According to r²SCAN, Ca$_{3}$Pd$_{2}$Pt$_{7}$ (R$\bar{3}$m) has an unscreened Drude plasma frequency ħω_p of 3.77 eV, a smallest principal Drude plasma energy ħω_p of 1.95 eV, a plasmonic FOM (−Re ε/Im ε) at 633 nm of 0.46, a total solar absorptance of an opaque surface of 34 %, a visible transmittance T$_{vis}$ at a film thickness of 10 nm of 22 % and a spectral width of the indefinite-permittivity range of 0.00 eV.
At the r²SCAN+rVV10 level, C$_{7}$H$_{6}$Cl$_{2}$OS (P2$_{1}$2$_{1}$2$_{1}$) shows a number of 2p electrons per carbon atom in filled states of 2.8, a C 2p-band center vs. VBM (occupied states) of -4.98 eV, a number of 1s electrons per hydrogen atom in filled states of 0.7, a H 1s-band center vs. VBM (occupied states) of -6.10 eV, a number of 2p electrons per oxygen atom in filled states of 4.8 and an O 2p-band center vs. VBM (occupied states) of -2.90 eV.
According to PBEsol, La$_{2}$Ir$_{4}$Si$_{4}$ON (P4/mmm) has a volume per atom of 15.9 Å^3/atom.
According to r²SCAN, CsNaCuAs (P2$_{1}$/m) has a bandgap (r2SCAN, SOC not included) of 0.82 eV.
According to r²SCAN+rVV10 with HSE06 band edges, tetragonal ZrSiO$_{4}$ (100)/hexagonal MoSe$_{2}$ (0001) has a VBM of ZrSiO$_{4}$ relative to MoSe$_{2}$ of -3.55 eV and a CBM of ZrSiO$_{4}$ relative to MoSe$_{2}$ of 1.54 eV.
At the r²SCAN level, monoclinic BaSi$_{2}$O$_{5}$ shows a formation energy from the elements of -3.17 eV atom⁻¹. When BaSi2O5 (Pnma) is measured, the formation enthalpy is -609 kcal/mol, or -3.301 eV/atom (298 K).
At the r²SCAN level, BaGeF (R-3m) shows a reflectance at a wavelength of 450 nm of 37 %, a reflectance at a wavelength of 550 nm of 34 %, a reflectance at a wavelength of 633 nm of 36 % and a reflectance at a wavelength of 650 nm of 35 %.
At the r²SCAN level, LaIn$_{6}$Bi (Cmmm) shows a number of 5d electrons per lanthanum atom in filled states of 2.3, a band center ε_5d − E$_{F}$ of occupied La states of -2.35 eV, a number of 4f electrons per lanthanum atom in filled states of 0.2, a band center ε_4f − E$_{F}$ of occupied La states of -1.20 eV, a number of 5s electrons per indium atom in filled states of 1.3 and a band center ε_5s − E$_{F}$ of occupied In states of -4.84 eV.
According to r²SCAN+rVV10, RbAg$_{2}$PSe$_{2}$S$_{2}$ (C2) has a V$_{zz}$ at the P nucleus of -0.58 ×10²¹ V/m², an electric field gradient asymmetry η at the phosphorus nucleus of 0.97, a V$_{zz}$ at the Se nucleus of 43.5 ×10²¹ V/m², an electric field gradient asymmetry η at the selenium nucleus of 0.55, a V$_{zz}$ at the S nucleus of 18.5 ×10²¹ V/m² and an electric field gradient asymmetry η at the sulfur nucleus of 0.56.
According to r²SCAN, KCrAlH$_{6}$ (P$\bar{6}$m2) has a site-averaged Cr spin moment (incl. induced contributions) of 2 Bohr magnetons.
According to PET-OMat-S (machine-learned potential), PdCu$_{2}$Sn$_{2}$ (P$\bar{6}$m2) has a volume per atom of 18.6 Å^3/atom.
According to PET-MAD-S 1.6 (machine-learned potential), Al$_{4}$InNPAs$_{3}$ (Cm) (at the lattice parameters of Al$_{4}$GaNPAs$_{3}$) has a lowest ω$_{opt}$(Γ) (< 0 if imaginary) of 77.38 1/cm.
According to HSE06, La$_{2}$AgIn$_{3}$ (P3m1) (under an applied pressure of 3 GPa) has a lowest ω$_{opt}$(Γ) (< 0 if imaginary) of 81.56 1/cm.
At the r²SCAN+rVV10 level, a K (110) coating on N-terminated tungsten carbide-type TaN (10$\bar{1}$2) shows an ideal work of separation of 1.49 J m⁻², a W$_{ad}$ (capped at 2γ_metal) of 0.26 J m⁻², a contact angle of 0 degrees and an equilibrium interfacial distance d$_{0}$ of 0.97 Å.
At the DD-RSH-CAM level, the S$_{Se}$ defect in ordered BaSe$_{0.5}$S$_{0.5}$ (R$\bar{3}$m) shows a (2+/0) charge transition level above the VBM of 0.15 eV and a (2+/0) charge transition level below the CBM of 3.44 eV.
At the LDA level, V$_{3}$GaO$_{8}$ (Cm) (ε_[010] = -2.4%, uniaxial) shows a magnetization M of 0.17 μB/atom.
According to r²SCAN, Mg2InSn3 (P4/mmm) has an unscreened plasma frequency of 7.78 eV, a root-mean-square Fermi velocity of 11.7 ×10⁵ m/s, a bulk resistivity × electron mean free path of 10.1 ×10⁻¹⁶ Ω m², a minimum unscreened plasma frequency of 6.11 eV, a largest intraband plasma frequency of 8.49 eV and a resistivity–mean free path product along the best axis of 8.83 ×10⁻¹⁶ Ω m².
According to r²SCAN, Na$_{2}$MnSnS$_{4}$ (I$\bar{4}$) (biaxially strained by +3% in the (001) plane, cell otherwise fixed) has a largest normal-mode wavenumber at the simulation cell's Brillouin-zone center of 346.4 1/cm, a max. atomic spin moment m$_{s}$ of 4.378 Bohr magnetons, a strain energy of 11.43 meV per atom and a mean in-plane normal stress in the tension-positive convention of 2.230 GPa.
According to r²SCAN, FeCoZnGe (I-4m2) has an unscreened Drude plasma frequency ħω_p of 2.75 eV, a lowest plasmon energy of 18.90 eV, a total solar absorptance of an opaque surface of 46 %, a visible transmittance T$_{vis}$ at a film thickness of 10 nm of 24 %, a spectral width of the indefinite-permittivity range of 0.00 eV and an average interband ε₂ between 800 and 2500 nm of 30.
At the r²SCAN+rVV10 level, AgPuTeSe (C2/m) shows an average electron effective mass of 15.00 mₑ.
At the r²SCAN level, PrAs2 (P21/c) (remark: 4f levels left out) shows a ΔE$_{hull}$ of 15 meV per atom and a D$_{calc}$ of 6.53 g cm⁻³.
At the r²SCAN+rVV10 level, C$_{16}$H$_{12}$BrNO$_{5}$S (P$\bar{1}$) shows a volume per atom of 10.5 Å^3/atom.
According to r²SCAN, TiNi$_{5}$Ge (P$\bar{1}$) has a volume per atom of 11.4 Å^3/atom.
According to r²SCAN, TaCr$_{2}$Pt$_{8}$ (Immm) has a Cr–Pt nearest-neighbor distance of 2.62 Å and a Ta–Pt nearest-neighbor distance of 2.72 Å.